DFT results

* RhZn5 in P-62m: DFT-r2SCAN average atomic basin volume of rhodium from Bader analysis 17.9 Å^3, average atomic basin volume of zinc from Bader analysis 12.8 Å^3
* Ga₄Ni₃La in P4/mmm: DFT-r2SCAN unscreened intraband plasma energy 5.37 eV, minimum principal-axis bare plasma energy ħω_p,min 3.79 eV, lowest plasmon energy ħω_pl 14.02 eV, plasmonic figure of merit −ε′/ε″ at 633 nm 0.46, solar absorptance α_s (opaque) 34 %, visible light transmittance of a 10 nm film 29 %
* CrY₂O₅ in Pnma: r2SCAN+U hole eff. mass (b direction) 0.42 m₀
* ScI₂ in P6₃mc: r2SCAN+rVV10 magnetic moment 0.2 μB per atom
* Re₇U₄Si₆ in Im3̄m: DFT-r2SCAN (remark: without LO-TO splitting) highest-frequency Γ mode without LO–TO splitting 376 cm^-1
* Ga₄Sb₃P in P4̄3m, temperature: 300, mass of: P, mass: 121.8: Boltzmann equation in r2SCAN+rVV10, with P's mass set to 121.8 coherence fraction κ_C/(κ_P + κ_C) at 300 K from r2SCAN BTE calculations with one element's mass modified 0.67 %, Γ_4ph/Γ_total of heat-carrying phonons at 300 K (r2SCAN, BTE, mass of one element changed) 15.4 %, mean free path above which phonons carry half of the heat at 300 K (Boltzmann transport equation, r²SCAN, altered mass for one element) 355.1 nm, κ_L along a at 300 K (BTE, r2SCAN, one element's mass modified) 27.59 W/(m·K), phonon thermal conductivity along the b axis at T = 300 K from r²SCAN Boltzmann transport calculations with the mass of one atomic species modified 27.59 W/(m·K), c-axis lattice thermal conductivity at 300 K from the Boltzmann transport equation in r2SCAN with the atomic mass of one element altered 27.59 W/(m·K)
* HgAg₂SiO₄ in Fmm2: DFT-HSE06 theoretical smallest direct gap 1.51 eV, theoretical band gap with SOC 1.09 eV, theoretical lowest direct bandgap including spin-orbit interaction 1.49 eV
* SrZnNiP₂O₈ in P1̄: r2SCAN+U principal EFG component V_zz at the Sr site -7.09 ×10²¹ V/m², asymmetry parameter of the electric field gradient at Sr 0.86, magnitude of C_Q(Sr) 52.3 MHz, highest Sr NQR frequency 8.17 MHz, principal EFG component V_zz at the Zn site -6.10 ×10²¹ V/m², asymmetry parameter of the electric field gradient at Zn 0.44
* GaCoIr₂ in P4/mmm: DFT-r2SCAN optical dielectric constant (real part, 633 nm) 8.4, Im(ε) at 633 nm 23
* CsPtCuC4 in Cmme: r2SCAN+rVV10 density 5.57 g/cm³, energy above the lowest-energy combination of other phases 65 meV atom⁻¹, crystal binding energy relative to isolated atoms 6.03 eV per atom, density of states at the Fermi level 0.28 per eV per atom
* Ni₂LuGe₂ in I4/mmm: DFT-r2SCAN n(Ge 4s) per atom summed over filled states 1.3, DOS-weighted average of E − E_F over occupied Ge 4s states -9.58 eV, n(Ge 4p) per atom summed over filled states 3.1, DOS-weighted average of E − E_F over occupied Ge 4p states -3.85 eV
* SnSiGe₂ in P4̄m2, -1.5% biaxial strain in the (001) plane: PBE0 theoretical minimum direct band gap 1.490 eV
* CuZn7 in Fm-3m: DFT-r2SCAN principal EFG component V_zz at the Cu site 0.00 ×10²¹ V/m²
* YI₃ in R3̄: r2SCAN+rVV10 elastic tensor component C11 26.8 GPa, elastic tensor component C12 9.0 GPa, elastic tensor component C13 4.6 GPa, elastic tensor component C33 20.4 GPa, elastic tensor component C44 5.7 GPa, elastic tensor component C14 0.1 GPa
* BiCd₂Ag₃O₆ in C2/m, -3% biaxial strain in the (010) plane: HSE12 average volume per atom 15 Å3/atom
* wolframite-type MoMnO₄: DFT-r2SCAN maximum on-site magnetic moment 3.96 μB, magnetic polarization J 0.00 T, energy change from FM to the most stable non-FM ordering -35 meV per magnetic atom
* TaSi in I41md: DFT-PBEsol frequency of the lowest Γ-point optical mode (negative values denote imaginary frequencies) 104.9 cm^-1
* 4H-SiC, silicon vacancy neighboring oxygen in an interstitial position (V_{Si}–Oᵢ): DFT-r2SCAN (remark: v_Si–O_i(-2) can rearrange into a lower defect; v_Si–O_i can rearrange into a lower defect; v_Si can rearrange into a lower defect) binding energy of the complex for (V_{Si}–Oᵢ)′′ from V_{Si}′′ + Oᵢ× (positive = bound) 2.19 eV
* InAu₄Sr in F4̄3m: DFT-r2SCAN elastic tensor component C11 102 GPa, elastic tensor component C12 83.1 GPa, elastic tensor component C44 19.3 GPa
* NiFeNb in Imma: DFT-r2SCAN G 82.0 GPa, Young's modulus (Y) 215 GPa, Poisson's ratio (μ) 0.31, density 8.71 g/cm³, bulk modulus B 190 GPa, elastic anisotropy (universal index) 0.34
* C₁₂H₁₂AlCl₂N in P2₁: r2SCAN+rVV10 elastic tensor component C44 6.5 GPa, elastic tensor component C55 6.2 GPa, elastic tensor component C66 10.0 GPa, elastic tensor component C15 -0.2 GPa, elastic tensor component C25 0.2 GPa, elastic tensor component C35 -2.6 GPa
* NbAs in I4₁md: DFT-r2SCAN thermal pressure slope ∂P_th/∂T along a at 300 K 3.5 MPa/K, thermal pressure coefficient along the b axis at 300 K 3.5 MPa/K, thermal pressure coefficient along the c axis at 300 K 3.0 MPa/K
* RuZnAgF₆ in P3̄1c: DFT-r2SCAN average volume per atom 14 Å3/atom
* GaSrBaGe in Amm2: DFT-HSE06 frequency of the lowest Γ-point optical mode (negative values denote imaginary frequencies) 78.62 cm^-1